DFT results

Compound  Symmetry  Functional  Unscreened Drude plasma energy [eV]  Minimum principal-axis bare plasma energy ħω_p,min [eV]  Lowest plasmon energy [eV]  Plasmonic figure of merit −ε′/ε″ at 633 nm  Absorptance averaged over the solar spectrum in the opaque limit [%]  Visible transmittance T_vis at a film thickness of 10 nm [%]
BaRhIn3  Cmmm  r²SCAN  3.43  3.11  11.33  0.17  43  32